HgK6Se3Te (P63mc, no. 186), element: K
functional: r2SCAN+rVV10, harmonic
lowest zone-centre optical mode frequency calculated with r2SCAN (negative if imaginary): 40 cm⁻¹
highest zone-centre mode frequency from r²SCAN, neglecting LO–TO splitting: 166 cm⁻¹
ω_min at cell-doubling q-points (r2SCAN, negative if imaginary): 23 cm⁻¹
r2SCAN imaginary soft-mode frequency (most negative value, 0 if none): 0 cm⁻¹
highest phonon frequency calculated with r2SCAN: 185 cm⁻¹
r2SCAN phonon frequency averaged over all modes: 101 cm⁻¹

K2NiCoF6 (P4/mmm)
functional: PBE
volume: 13.7 Å³ per atom